HSE06+D3 predicts that Zr$_{3}$Pt$_{2}$Se$_{10}$ (zirconium platinum selenide) in C2/m has a volume of the unit cell of 737.5 Å³, a number of atoms in the cell of 30 and a volume per atom of 24.58 Å³.

MACE-MPA-0 (machine-learned potential) gives AuAgSb$_{3}$ (gold silver antimonide) in C2 a conventional cell volume (20 atoms) of 511.5 Å³.